DFT results

formula  symmetry  functional  r2SCAN band gap with spin-orbit coupling [eV]  measured
C12H14N2S6  P-1  r²SCAN with spin–orbit coupling  0.97  -
K5AgO2Cl2  Cmmm  r²SCAN with spin–orbit coupling  2.40  -
perovskite-type RbNbO3  Amm2  r²SCAN with spin–orbit coupling  2.81  -
Cs3LaAc2Te6  C2/m  r²SCAN with spin–orbit coupling  1.84  -
AgBi5Te8  F-43m  r²SCAN with spin–orbit coupling  0.55  -
LiBaYBr6  P-31c  r²SCAN with spin–orbit coupling  4.72  -
ordered Sn0.5Si0.5Se2  P-42c  r²SCAN with spin–orbit coupling  0.71  -
Ag3AsS3  R3c  r²SCAN with spin–orbit coupling  1.33  band gap 2.0 eV (approximate)
C16H17ClO6  C2  r²SCAN with spin–orbit coupling  4.07  -
BaMgO2  P4/nmm  r²SCAN with spin–orbit coupling  3.19  -
Rb2LaBiSe4  P2/m  r²SCAN with spin–orbit coupling  1.66  -
BaWO4  P21/c  r²SCAN with spin–orbit coupling  4.05  -